crystal & symmetry & case & theory & result & lab value \\
\hline
RbIrS2 & R-3m & - & CAM-B3LYP & calculated smallest direct gap 5.438 eV & - \\
NaLiSi2O5·2H2O & C2/c & - & DFT (r2SCAN) & energy above hull 0.0 meV/atom; cohesive energy 4.84 eV/atom; density 2.26 g/cm³ & density 2.24 g/cm³ (silinaite) \\
CsTbZnSe$_{3}$ & Cmcm & hydrogen interstitial & r2SCAN+rVV10 with HSE06 band edges & zero phonon line (electron capture at charge 0) 1.74 eV; relaxation energy (electron capture at charge 0) 1.48 eV; mean phonon energy (electron capture at charge 0) 47 meV; classical barrier to nonradiative capture (electron capture at charge 0) 0.01 eV & - \\
Th$_{2}$GeSe & R$\bar{3}$m & - & r2SCAN+rVV10 & mean Bader charge (Th) 1.74 e; mean Bader charge (Ge) -1.97 e; mean Bader charge (Se) -1.51 e & - \\
scandium trichloride & R$\bar{3}$ & free carriers (electrons) & HSE06 with spin–orbit coupling & highest power factor over relaxation time (300 K) 27 ×10¹⁰ W/(m K² s); highest power factor over relaxation time (600 K) 31 ×10¹⁰ W/(m K² s); highest power factor over relaxation time (900 K) 29 ×10¹⁰ W/(m K² s) & - \\
NiGa$_{2}$Sb$_{3}$ & P3m1 & - & r2SCAN+rVV10 & density 6.40 g/cm³; energy above competing phases 60 meV/atom; cohesive energy 3.40 eV/atom; states at Fermi level 0.20 per eV per atom & - \\
La$_{2}$PtCu$_{3}$Ga$_{4}$ & P$\bar{4}$m2 & - & DFT (r2SCAN) & resistivity times mean free path along worst axis 23.7 ×10⁻¹⁶ Ω m² & - \\
Ca$_{7}$TiN$_{6}$ & Ibam & - & DFT (r2SCAN) & field gradient Vzz (Ti) 6.10 ×10²¹ V/m²; field gradient's asymmetry (Ti) 0.01; quadrupole coupling size (Ti) 36.4 MHz; highest NQR line (Ti) 7.81 MHz & - \\
Sc2MoN4 & Fddd & - & MS-B86bl & volume 13.1 Å³ per atom & - \\
Ca$_{2}$CrO$_{4}$ & C2 & - & r2SCAN+U shifted to the HSE06 gap & calculated onset above band gap 0.30 eV; onset of direct absorption at 10 per μm 2.70 eV; direct absorption at 589 nm 0.00 per μm; efficiency of an ideal solar cell 0.5 μm thick by direct absorption 9.2 % & - \\
TaAu2Cu & P4/mmm & neutral O interstitial, 32-atom cell & BEEF-vdW & density of states within about 0.4 eV of the Fermi level 0.556 states/eV per atom & - \\
Ga$_{2}$P$_{3}$O$_{9}$F$_{3}$ & P6$_{3}$/m & free carriers (electrons) & r2SCAN with spin–orbit coupling & Seebeck coefficient at 600 K (doping 1e+18 per cm³) -507 μV/K; Seebeck coefficient at 600 K (doping 1e+19 per cm³) -311 μV/K; Seebeck coefficient at 600 K (doping 1e+20 per cm³) -134 μV/K & - \\